Calculated properties

1. rhombohedral CaSn₃As₄ (R3̄m, #166): r2SCAN+rVV10 enthalpy of formation -0.39 eV/atom